glassy SiZrON (30.4 at.% Si, 8.6 at.% Zr, 27.5 at.% O and 33.6 at.% N) by r2SCAN+rVV10 (remark: a learned potential made the glass; this method failed its lab check; its conductivities tend to be low) => harmonic (Allen-Feldman) thermal conductivity at 100 K 0.389 W m-1 K-1, harmonic (Allen-Feldman) thermal conductivity at 150 K 0.580 W m-1 K-1, harmonic (Allen-Feldman) thermal conductivity at 200 K 0.724 W m-1 K-1, harmonic (Allen-Feldman) thermal conductivity at 250 K 0.834 W m-1 K-1, harmonic (Allen-Feldman) thermal conductivity at 400 K 1.03 W m-1 K-1, harmonic (Allen-Feldman) thermal conductivity at 500 K 1.10 W m-1 K-1
glassy HfZrMgSrON (16.7 at.% Hf, 12.4 at.% Zr, 4.4 at.% Mg, 2.9 at.% Sr, 59.8 at.% O and 3.8 at.% N) by r2SCAN+rVV10 (remark: a learned potential made the glass; this method failed its lab check; its conductivities tend to be low) => harmonic (Allen-Feldman) thermal conductivity at 100 K 0.419 W m-1 K-1, harmonic (Allen-Feldman) thermal conductivity at 150 K 0.586 W m-1 K-1, harmonic (Allen-Feldman) thermal conductivity at 200 K 0.708 W m-1 K-1, harmonic (Allen-Feldman) thermal conductivity at 250 K 0.796 W m-1 K-1, harmonic (Allen-Feldman) thermal conductivity at 400 K 0.932 W m-1 K-1, harmonic (Allen-Feldman) thermal conductivity at 500 K 0.974 W m-1 K-1
amorphous Sb19As9Se72 by r2SCAN+rVV10 (remark: a learned potential made the glass; this method failed its lab check; its conductivities tend to be low) => harmonic (Allen-Feldman) thermal conductivity at 100 K 0.136 W m-1 K-1, harmonic (Allen-Feldman) thermal conductivity at 150 K 0.143 W m-1 K-1, harmonic (Allen-Feldman) thermal conductivity at 200 K 0.146 W m-1 K-1, harmonic (Allen-Feldman) thermal conductivity at 250 K 0.147 W m-1 K-1, harmonic (Allen-Feldman) thermal conductivity at 400 K 0.149 W m-1 K-1, harmonic (Allen-Feldman) thermal conductivity at 500 K 0.149 W m-1 K-1
amorphous Si34Ga20Te30Se16 by r2SCAN+rVV10 (remark: a learned potential made the glass; this method failed its lab check; its conductivities tend to be low) => harmonic (Allen-Feldman) thermal conductivity at 100 K 0.145 W m-1 K-1, harmonic (Allen-Feldman) thermal conductivity at 150 K 0.157 W m-1 K-1, harmonic (Allen-Feldman) thermal conductivity at 200 K 0.163 W m-1 K-1, harmonic (Allen-Feldman) thermal conductivity at 250 K 0.165 W m-1 K-1, harmonic (Allen-Feldman) thermal conductivity at 400 K 0.169 W m-1 K-1, harmonic (Allen-Feldman) thermal conductivity at 500 K 0.170 W m-1 K-1
glassy AlSiON (25.4 at.% Al, 16.9 at.% Si, 28.8 at.% O and 28.8 at.% N) by r2SCAN+rVV10 (remark: a learned potential made the glass; this method failed its lab check; its conductivities tend to be low) => harmonic (Allen-Feldman) thermal conductivity at 100 K 0.519 W m-1 K-1, harmonic (Allen-Feldman) thermal conductivity at 150 K 0.829 W m-1 K-1, harmonic (Allen-Feldman) thermal conductivity at 200 K 1.07 W m-1 K-1, harmonic (Allen-Feldman) thermal conductivity at 250 K 1.24 W m-1 K-1, harmonic (Allen-Feldman) thermal conductivity at 400 K 1.54 W m-1 K-1, harmonic (Allen-Feldman) thermal conductivity at 500 K 1.64 W m-1 K-1
glassy indium hafnium tin oxide (In0.59Hf0.3Sn0.11O1.705) by r2SCAN+rVV10 (remark: a learned potential made the glass; this method failed its lab check; its conductivities tend to be low) => harmonic (Allen-Feldman) thermal conductivity at 600 K 0.912 W m-1 K-1
amorphous Ge55Si45 oxide by r2SCAN+rVV10 (remark: a learned potential made the glass; the cells have voids; this method failed its lab check; its conductivities tend to be low) => harmonic (Allen-Feldman) thermal conductivity at 600 K 0.727 W m-1 K-1
amorphous As5Se70Te25 by r2SCAN+rVV10 (remark: a learned potential made the glass; this method failed its lab check; its conductivities tend to be low) => harmonic (Allen-Feldman) thermal conductivity at 600 K 0.128 W m-1 K-1
glassy IGTO (In:Ga:Sn = 48:32:20) by r2SCAN+rVV10 (remark: a learned potential made the glass; this method failed its lab check; its conductivities tend to be low) => harmonic (Allen-Feldman) thermal conductivity at 600 K 0.903 W m-1 K-1
amorphous Ge25Sb14Ga6Se55 by r2SCAN+rVV10 (remark: a learned potential made the glass; this method failed its lab check; its conductivities tend to be low) => harmonic (Allen-Feldman) thermal conductivity at 600 K 0.179 W m-1 K-1
glassy Se-Ge-Te (26 at.% Ge and 22 at.% Te, balance Se) by r2SCAN+rVV10 (remark: a learned potential made the glass; this method failed its lab check; its conductivities tend to be low) => harmonic (Allen-Feldman) thermal conductivity at 100 K 0.114 W m-1 K-1, harmonic (Allen-Feldman) thermal conductivity at 150 K 0.120 W m-1 K-1, harmonic (Allen-Feldman) thermal conductivity at 200 K 0.123 W m-1 K-1, harmonic (Allen-Feldman) thermal conductivity at 250 K 0.125 W m-1 K-1, harmonic (Allen-Feldman) thermal conductivity at 400 K 0.127 W m-1 K-1, harmonic (Allen-Feldman) thermal conductivity at 500 K 0.127 W m-1 K-1
amorphous Hf79Ba12Al9 oxide by r2SCAN+rVV10 (remark: a learned potential made the glass; this method failed its lab check; its conductivities tend to be low) => harmonic (Allen-Feldman) thermal conductivity at 100 K 0.367 W m-1 K-1, harmonic (Allen-Feldman) thermal conductivity at 150 K 0.498 W m-1 K-1, harmonic (Allen-Feldman) thermal conductivity at 200 K 0.599 W m-1 K-1, harmonic (Allen-Feldman) thermal conductivity at 250 K 0.674 W m-1 K-1, harmonic (Allen-Feldman) thermal conductivity at 400 K 0.796 W m-1 K-1, harmonic (Allen-Feldman) thermal conductivity at 500 K 0.835 W m-1 K-1
glassy Te-Ge-Sb-Se (37 at.% Ge, 14 at.% Sb and 10 at.% Se, balance Te) by r2SCAN+rVV10 (remark: a learned potential made the glass; this method failed its lab check; its conductivities tend to be low) => harmonic (Allen-Feldman) thermal conductivity at 100 K 0.164 W m-1 K-1, harmonic (Allen-Feldman) thermal conductivity at 150 K 0.172 W m-1 K-1, harmonic (Allen-Feldman) thermal conductivity at 200 K 0.175 W m-1 K-1, harmonic (Allen-Feldman) thermal conductivity at 250 K 0.176 W m-1 K-1, harmonic (Allen-Feldman) thermal conductivity at 400 K 0.178 W m-1 K-1, harmonic (Allen-Feldman) thermal conductivity at 500 K 0.178 W m-1 K-1
glassy Se-As-Te (39 at.% As and 13 at.% Te, balance Se) by r2SCAN+rVV10 (remark: a learned potential made the glass; this method failed its lab check; its conductivities tend to be low) => harmonic (Allen-Feldman) thermal conductivity at 600 K 0.143 W m-1 K-1
glassy YAlON (32.3 at.% Y, 8.6 at.% Al, 55 at.% O and 4.1 at.% N) by r2SCAN+rVV10 (remark: a learned potential made the glass; this method failed its lab check; its conductivities tend to be low) => harmonic (Allen-Feldman) thermal conductivity at 100 K 0.479 W m-1 K-1, harmonic (Allen-Feldman) thermal conductivity at 150 K 0.654 W m-1 K-1, harmonic (Allen-Feldman) thermal conductivity at 200 K 0.770 W m-1 K-1, harmonic (Allen-Feldman) thermal conductivity at 250 K 0.848 W m-1 K-1, harmonic (Allen-Feldman) thermal conductivity at 400 K 0.963 W m-1 K-1, harmonic (Allen-Feldman) thermal conductivity at 500 K 0.997 W m-1 K-1
glassy C-N-Si-O (13 at.% N, 11 at.% Si and 7 at.% O, balance C, 3.003 g/cm3) by r2SCAN+rVV10 (remark: a learned potential made the glass; the glass is under strong stress; the alloy has partly unmixed; this method failed its lab check; its conductivities tend to be low) => harmonic (Allen-Feldman) thermal conductivity at 600 K 2.41 W m-1 K-1
glassy titanium niobium tellurium oxide (Ti0.71Nb0.09Te0.2O2.045) by r2SCAN+rVV10 (remark: a learned potential made the glass; this method failed its lab check; its conductivities tend to be low) => harmonic (Allen-Feldman) thermal conductivity at 100 K 0.429 W m-1 K-1, harmonic (Allen-Feldman) thermal conductivity at 150 K 0.610 W m-1 K-1, harmonic (Allen-Feldman) thermal conductivity at 200 K 0.741 W m-1 K-1, harmonic (Allen-Feldman) thermal conductivity at 250 K 0.837 W m-1 K-1, harmonic (Allen-Feldman) thermal conductivity at 400 K 0.996 W m-1 K-1, harmonic (Allen-Feldman) thermal conductivity at 500 K 1.05 W m-1 K-1
glassy zirconium aluminum tantalum oxide (Zr0.47Al0.29Ta0.24O1.975) by r2SCAN+rVV10 (remark: a learned potential made the glass; this method failed its lab check; its conductivities tend to be low) => harmonic (Allen-Feldman) thermal conductivity at 100 K 0.417 W m-1 K-1, harmonic (Allen-Feldman) thermal conductivity at 150 K 0.605 W m-1 K-1, harmonic (Allen-Feldman) thermal conductivity at 200 K 0.746 W m-1 K-1, harmonic (Allen-Feldman) thermal conductivity at 250 K 0.849 W m-1 K-1, harmonic (Allen-Feldman) thermal conductivity at 400 K 1.02 W m-1 K-1, harmonic (Allen-Feldman) thermal conductivity at 500 K 1.08 W m-1 K-1
amorphous Ga23Te77 by r2SCAN+rVV10 (remark: a learned potential made the glass; this method failed its lab check; its conductivities tend to be low) => harmonic (Allen-Feldman) thermal conductivity at 100 K 0.114 W m-1 K-1, harmonic (Allen-Feldman) thermal conductivity at 150 K 0.118 W m-1 K-1, harmonic (Allen-Feldman) thermal conductivity at 200 K 0.120 W m-1 K-1, harmonic (Allen-Feldman) thermal conductivity at 250 K 0.121 W m-1 K-1, harmonic (Allen-Feldman) thermal conductivity at 400 K 0.122 W m-1 K-1, harmonic (Allen-Feldman) thermal conductivity at 500 K 0.122 W m-1 K-1
glassy Se-Te-Ge (33 at.% Te and 17 at.% Ge, balance Se) by r2SCAN+rVV10 (remark: a learned potential made the glass; this method failed its lab check; its conductivities tend to be low) => harmonic (Allen-Feldman) thermal conductivity at 100 K 0.119 W m-1 K-1, harmonic (Allen-Feldman) thermal conductivity at 150 K 0.124 W m-1 K-1, harmonic (Allen-Feldman) thermal conductivity at 200 K 0.126 W m-1 K-1, harmonic (Allen-Feldman) thermal conductivity at 250 K 0.127 W m-1 K-1, harmonic (Allen-Feldman) thermal conductivity at 400 K 0.128 W m-1 K-1, harmonic (Allen-Feldman) thermal conductivity at 500 K 0.129 W m-1 K-1
glassy Si-Mg-O (cation ratio Si:Mg = 82:18) by r2SCAN+rVV10 (remark: a learned potential made the glass; this method failed its lab check; its conductivities tend to be low) => harmonic (Allen-Feldman) thermal conductivity at 600 K 1.15 W m-1 K-1
glassy SiBaLaON (26.7 at.% Si, 7.6 at.% Ba, 3.8 at.% La, 51.9 at.% O and 9.9 at.% N) by r2SCAN+rVV10 (remark: a learned potential made the glass; this method failed its lab check; its conductivities tend to be low) => harmonic (Allen-Feldman) thermal conductivity at 100 K 0.351 W m-1 K-1, harmonic (Allen-Feldman) thermal conductivity at 150 K 0.471 W m-1 K-1, harmonic (Allen-Feldman) thermal conductivity at 200 K 0.557 W m-1 K-1, harmonic (Allen-Feldman) thermal conductivity at 250 K 0.619 W m-1 K-1, harmonic (Allen-Feldman) thermal conductivity at 400 K 0.731 W m-1 K-1, harmonic (Allen-Feldman) thermal conductivity at 500 K 0.771 W m-1 K-1
glassy Si-Ba-O (cation ratio Si:Ba = 89:11) by r2SCAN+rVV10 (remark: a learned potential made the glass; this method failed its lab check; its conductivities tend to be low) => harmonic (Allen-Feldman) thermal conductivity at 100 K 0.406 W m-1 K-1, harmonic (Allen-Feldman) thermal conductivity at 150 K 0.559 W m-1 K-1, harmonic (Allen-Feldman) thermal conductivity at 200 K 0.668 W m-1 K-1, harmonic (Allen-Feldman) thermal conductivity at 250 K 0.747 W m-1 K-1, harmonic (Allen-Feldman) thermal conductivity at 400 K 0.893 W m-1 K-1, harmonic (Allen-Feldman) thermal conductivity at 500 K 0.947 W m-1 K-1
glassy Se-Te-In (20 at.% Te and 8 at.% In, balance Se) by r2SCAN+rVV10 (remark: a learned potential made the glass; this method failed its lab check; its conductivities tend to be low) => harmonic (Allen-Feldman) thermal conductivity at 600 K 0.140 W m-1 K-1